Simulation summary

formula, symmetry, case, functional, remark, result
W2CeBaN6, No. 38, -, r2SCAN, -, "electrons per atom (filled shells, W 5d) 3.5; band centre from the valence band top (filled shells, W 5d) -4.38 eV; electrons per atom (filled shells, N 2p) 4.1; band centre from the valence band top (filled shells, N 2p) -2.97 eV"
Ni2Na2TeO6, No. 12, -, r2SCAN+U, -, "sizes of spin moments (with spin-orbit coupling, Ni) 1.69 μB"
ferroelectric orthorhombic HfO2, -, H-Ti pair (H_{i}–Ti_{Hf}), HSE06, shallow levels aren't counted, highest stable charge 2 e
CuAgSr2S2F2, No. 115, -, r2SCAN, -, electron density of states mass 0.39 m_e; effective density of conduction states at 300 K 6e+18 per cm³; distance to the next conduction band 1.65 eV; hole mass 1.5 m_e; hole density of states mass 4.6 m_e; effective density of valence states at 300 K 2.5e+20 per cm³
Mo6RaO12, No. 87, (100) facet, RPBE, -, adsorption energy of H by RPBE -0.17 eV
L12 Ni3Ge, -, "+1.6% strain along [111], no Poisson relaxation", r2SCAN+rVV10, -, "density of states within about 0.2 eV of the Fermi level 0.589 states/eV per atom; mean Fermi velocity 1.510 10⁵ m/s; energy relative to the unstrained cell 3.235 meV/atom; uniaxial stress, positive in tension 5.810 GPa"
CeRhTe, F-43m, -, r2SCAN, -, site moments (Ce) 0.94 μB; site moments (Rh) -0.05 μB
AlGaZnSe4, No. 82, T/K = 300, r2SCAN, -, lattice thermal conductivity 9.2 W/(m K); isotopically pure lattice thermal conductivity 9.5 W/(m K); lattice thermal conductivity in 100 nm grains 4.5 W/(m K); lattice thermal diffusivity 5.8 mm²/s; isochoric heat capacity 1.60 MJ/(m³ K); heat capacity weighted anharmonic linewidth percent of frequency 0.73